Task: estimate the GGA-PBEsol result for SnSiO3 (R-3).
Answer: conduction-band effective mass 0.85 m0

Q: What does r2SCAN+rVV10 give for Hg4Br (C2/m)?
A: The number of electrons in occupied 5d states per Hg atom is 10, the Hg 5d-band center vs. EF (occupied states) is -6.99 eV, the number of electrons in occupied 4p states per Br atom is 5.7 and the Br 4p-band center vs. EF (occupied states) is -3.15 eV.